DFT results

With r2SCAN+rVV10, we obtain for Pm-3m SrHg(110) on P6322 CaTa4O11(11-20) a shortest film–substrate distance of 2.35 Å and an interface dipole barrier of -1.00 eV.

Calculations on niobium-tin (110) on beryllium selenide (110) with r2SCAN+rVV10 yield a shortest film–substrate distance of 2.39 Å and an interface dipole barrier of -0.520 eV.

Calculations on palladium silicide (101̄0) on SiC₂N₄ (100) with r2SCAN+rVV10 yield a shortest film–substrate distance of 1.76 Å and an interface dipole barrier of -1.62 eV.

Calculations on Ia-3d Y3Al5O12(110) on F-43m CdS(110) with r2SCAN+rVV10 yield a shortest film–substrate distance of 2.09 Å.

Calculations on titanium nitride (100) on barium orthotitanate (001) with r2SCAN+rVV10 yield a shortest film–substrate distance of 2.10 Å and an interface dipole barrier of 1.50 eV.

With r2SCAN+rVV10, we obtain for Pm-3m TbMg(110) on F-43m BN(110) a shortest film–substrate distance of 2.13 Å and an interface dipole barrier of -0.96 eV.

Calculations on I4/mcm Nb5Si3(110) on Pnma YAlO3(100) with r2SCAN+rVV10 yield a shortest film–substrate distance of 1.97 Å and an interface dipole barrier of 0.805 eV.

Calculations on P6/mmm BaAg5(11-21) on P63mc GaN(11-20) with r2SCAN+rVV10 yield a shortest film–substrate distance of 2.21 Å and an interface dipole barrier of -1.32 eV.

With r2SCAN+rVV10, we obtain for platinum (110) on Bi₂In₄S₉ (001) a shortest film–substrate distance of 2.28 Å and an interface dipole barrier of 0.451 eV.

Calculations on nickel subsulfide (101̄1) on barium peroxide (110) with r2SCAN+rVV10 yield a shortest film–substrate distance of 1.94 Å and an interface dipole barrier of 1.97 eV.

Calculations on tantalum nitride (112̄0) [P6̄2m] on neodymium oxybromide (001) with r2SCAN+rVV10 yield a shortest film–substrate distance of 3.39 Å.

Calculations on cobalt monogermanide (001) on hexagonal cadmium sulfide (101̄0) with r2SCAN+rVV10 yield a shortest film–substrate distance of 2.13 Å and an interface dipole barrier of -0.63 eV.